Crystal	Space group	System	Method	Remark	Result
HfSeH2	R-3m	-2% biaxial strain in the (0001) plane	LDA (VWN)	-	calculated smallest direct gap 0.707 eV
PdGeSeS<sub>2</sub>	#12	vacancy on the Pd sublattice	HSE06	further charges may be stable	transition level above valence band (+1/0) 0.31 eV; transition level below conduction band (+1/0) 1.73 eV; transition level above valence band (0/-1) 1.00 eV; transition level below conduction band (0/-1) 1.05 eV; transition level above valence band (-1/-2) 1.34 eV; transition level below conduction band (-1/-2) 0.70 eV